Computed values

| Formula | Space group | Functional | Hydrostatic bulk modulus [GPa] |
|---|---|---|---|
| 1T-LiTiS2 | P-3m1 | DFT (r2SCAN) | 59.4 |
| LuCuO₃ | Pnma, No. 62 | DFT (r2SCAN) | 143 |